{"formula": "Gd2SiO5", "sg": "P21/c", "case": "(100) surface, ending in O over Gd, O and SiO, from the bulk band edges", "xc": "DFT-r2SCAN", "CBM depth below vacuum [eV]": 1.33}